## MgZr2Fe (space group P4/mmm)
r2SCAN results
volume of the unit cell: 78.84 Å³
number of formula units Z: 1

## In3V5O14 (space group P31m)
PBE+U results
volume of the unit cell: 361.5 Å³
number of atoms in the cell: 22

## rock salt PbTe
LDA results
volume of the unit cell: 257.8 Å³
number of formula units Z: 4

## Sr6SnSiO2 (space group Fm-3m)
MACE-MPA-0 (machine-learned potential) results
volume of the unit cell: 1065 Å³
number of atoms in the cell: 40

## CsRb2KS2 (space group P-4m2)
SCAN+rVV10 results
volume of the unit cell (6 atoms): 231.1 Å³

## C4H12Cl4FeP (space group P6_3mc)
r²SCAN+rVV10 results
volume of the unit cell (Z = 2): 585.6 Å³

## Hf2Zr6Fe (space group P-62m)
r2SCAN results
volume of the unit cell: 196.6 Å³
number of atoms in the cell: 9
volume per atom: 21.84 Å³

## CaGeN2 (space group R-3m)
PET-MAD-S 1.6 (machine-learned potential) results
volume of the unit cell (hexagonal axes, 12 atoms): 213.7 Å³

## Pm2S3 (space group R-3c)
r2SCAN results
volume of the unit cell (hexagonal axes, Z = 6): 830.1 Å³

## PtPd2CoSi4 (space group Pm)
SevenNet-l3i5 (machine-learned potential) results
volume of the unit cell: 114.3 Å³
number of formula units Z: 1

## TaW3Mo (space group Fmm2)
PET-MAD-S 1.6 (machine-learned potential) results
volume of the unit cell (20 atoms): 325.3 Å³

## Mg3ZnIn2 (space group P4/mmm)
rMS-RPBEl results
volume of the unit cell: 130.1 Å³
number of formula units Z: 1